When FeIn2O4 (I41/amd) (at 600 K) is calculated with r2SCAN+U, the cubic forces at classical thermal displacements percent of harmonic is 25, the four phonon percent of heat carrying phonons scattering is 17 and the tunnelling percent of conductivity is 12. When ordered HfS₀.₆SeTe₀.₄ (P3m1, no. 156) is calculated with vdW-DF-C09, the theoretical band gap is 0.00 eV. We ran DFT (r2SCAN) on Li₃CeU₂S₆ (C2/m, no. 12) and found that its volume is 21.8 Å³ per atom. When ScSe₃ (Cmcm, no. 63) is calculated with HSE06, intrinsic part, bands filled at 300 K, the spin Hall conductivity in HSE06 is 46 ħ/e S/cm and the spin Hall conductivity in HSE06 with the spin along its own flow is 63 ħ/e S/cm. When Tl₂In₃Re₅O₂₀ (C2/c, no. 15) is calculated with DFT (r2SCAN), the shear modulus is 6 GPa and the Young's modulus is 17 GPa. We ran DFT (r2SCAN) on Mn₃FeAl₄ (P4/mmm, no. 123) and found that its site moments (Fe) is -2.58 μB. When the (11-20) surface of CuBe4AlO6 (P63/mmc) is calculated with r2SCAN+U, the surface ionization energy is 5.09 eV. When LaPu₂N₄ (Cmc2₁, no. 36) is calculated with DFT (r2SCAN), the field gradient Vzz (La) is -4.34 ×10²¹ V/m², the field gradient's asymmetry (La) is 0.75, the quadrupole coupling size (La) is 21.6 MHz and the highest NQR line (La) is 4.36 MHz. When hole carriers in Sr₄BiSbO (I4mm, no. 107) is calculated with HSE06 with spin–orbit coupling, the Seebeck coefficient at 600 K (doping 1e+18 per cm³) is 502 μV/K, the Seebeck coefficient at 600 K (doping 1e+19 per cm³) is 308 μV/K, the Seebeck coefficient at 600 K (doping 1e+20 per cm³) is 142 μV/K and the Seebeck coefficient at 600 K (doping 1e+21 per cm³) is 39 μV/K. We ran DFT (PBEsol) on Y₂SiMoO₈ (I-4, no. 82) (+2.4% biaxial strain in the (001) plane) and found that its static permittivity is 17.3. We ran r2SCAN with spin–orbit coupling on NbFeNiRu (Pmmm, no. 47) and found that its orbital moments (spins along b, Nb) is -0.006 μB, its orbital moments (spins along b, Ni) is 0.006 μB, its orbital moments (spins along a, Nb) is -0.010 μB and its orbital moments (spins along a, Fe) is 0.055 μB. We ran SOGGA11 on a Te-for-S substitution (TeS) (site 5 of 5) in ordered Mg₀.₄Cd₀.₄Zn₀.₂S (Imm2, no. 44) (1 in 15) and found that its theoretical widest gap near the Fermi level is 2.485 eV and its theoretical gap between filled and empty levels is 2.485 eV.